| Crystal | Space group | Functional | Remark | Result |
|---|---|---|---|---|
| Mg2SnSiO6 | Cm | MACE-MPA-0+D3(BJ) (machine-learned potential) | - | cell volume V 214.8 Å³; number of formula units Z 2 |
| V4SiSe4S4 | F-43m | r²SCAN | - | unit cell volume 1022 Å³; number of atoms in the cell 52 |
| Na2PtO3 | C2/m | CAM-B3LYP | - | cell volume V 267.3 Å³; number of formula units Z 4 |
| Ag2ZnGa | Pmm2 | r²SCAN+rVV10 | - | volume of the conventional unit cell 63.68 Å³; number of atoms in the cell 4; volume per atom 15.92 Å³ |
| Rb2TlInSe4 | I-42m | r²SCAN+rVV10 | - | unit cell volume (16 atoms) 482.7 Å³ |
| Be16Si16As31P | C2 | r²SCANh | - | conventional cell volume (128 atoms) 2401 Å³; volume per atom 18.76 Å³ |
| Ga4AlN4As | I-4m2 | HSE06 | - | volume of the unit cell (Z = 2) 259.8 Å³ |
| Hg4Zr9N6 | R-3m | r²SCAN | - | volume of the unit cell (hexagonal axes) 900.0 Å³; number of atoms in the cell 57 |
| CuSe2O5 | C2/c | HSE06+D3(BJ) | not the ground state | unit cell volume (32 atoms) 433.5 Å³ |
| CaY8PtTe8 | R-3 | r²SCAN+rVV10 | - | volume of the unit cell (hexagonal axes) 1575 Å³; number of atoms in the cell 54; volume per atom 29.16 Å³ |
| TiNi2Si3 | I4/mmm | r²SCAN | - | volume of the conventional unit cell (Z = 4) 319.0 Å³ |
| CoAl3 | R-3m | EAM (force field) | doubtful: it relaxed to a cell whose proportions differ from the given one's by over 8% | conventional cell volume (hexagonal axes) 181.9 Å³; number of atoms in the cell 12 |